Calculated properties

- CaFe2Si2 [#139], -2% uniaxial deformation along [100]: SCAN+rVV10 near-Fermi-level density of states (DOS, window half-width ≈ 0.2 eV) 0.416 states/eV per atom, spin polarisation near the Fermi level 46.63 %, maximum atom-resolved spin moment 2.134 μ_B, E_strain 1.650 meV atom⁻¹, σ (uniaxial, tension positive) -1.718 GPa